Simulation summary

VCoSi on AlN(000-1) by r2SCAN -> interface energy 3.12 J/m²